In3 Ir3 Pb4 (Im-3m) | a learned potential, quasi-harmonic to first order, at constant pressure, on a structure that the potential relaxed and DFT didn't | heat capacity at constant pressure at 300 K by a learned potential 249 J/(mol K)